Formula & Space group & System & Theory & Remark & Result \\
\hline
tetragonal NbAuZn & No. 107 & - & r²SCAN & metallic, and in good metals electrons carry most of the heat & ratio of bulk modulus to shear modulus 2.45; speed of longitudinal sound waves 4.54 km s⁻¹; sound velocity v$_{T}$ (shear mode) 2.34 km s⁻¹; average sound speed v$_{avg}$ 2.62 km s⁻¹; Θ$_{D}$ 307 K; amorphous limit of the lattice thermal conductivity 0.80 W m-1 K-1 \\
trigonal BaV$_{2}$PdO$_{8}$ & No. 147 & -1% biaxial strain in the (11-20) plane & PBEsol & without LO-TO splitting & highest optical phonon frequency at Γ 933 cm⁻¹ \\
Zr5AgSb3 & P63/mcm & (10-11) surface, ending in Zr over Sb & r²SCAN & - & vacuum work function 3.6 eV \\
tetragonal CoPtTeO$_{6}$ & No. 102 & - & r2SCAN+U & - & bulk elastic modulus 211 GPa \\
tetragonal VW$_{4}$Cr & No. 123 & - & r²SCAN & - & lightness in the CIE L*a*b* color space 81; redness (a*) 0.00; b* (CIELAB color) 1; chroma C* 1 \\
orthorhombic C6H5AgN2S & P212121 & - & r2SCAN+rVV10 shifted to the HSE06 gap & - & long-wavelength refractive index 1.85; electronic part of the relative permittivity (ε$_{el}$) 3.40; index of refraction n for 589 nm light 1.90; long-wavelength Δn 0.362; Δn(589 nm) 0.403; Abbe's number 23 \\
tetragonal Sr$_{4}$SnS$_{5}$ & No. 79 & - & r2SCAN+rVV10 & - & n(Sn 5s) per atom summed over filled states 1.9; band center ε_5s − E$_{VBM}$ of occupied Sn states -5.16 eV; n(Sn 5p) per atom summed over filled states 1.7; n(S 3p) per atom summed over filled states 5.3; band center ε_3p − E$_{VBM}$ of occupied S states -2.18 eV \\
monoclinic Bi$_{2}$Te$_{2}$O$_{7}$ & No. 12 & - & r2SCAN shifted to the HSE06 gap & - & refractive index at 17° from [001] at a wavelength of 589 nm 2.11; refractive index n along [010] at λ = 589 nm 2.21; principal refractive index at 589 nm (25° from a) 2.39 \\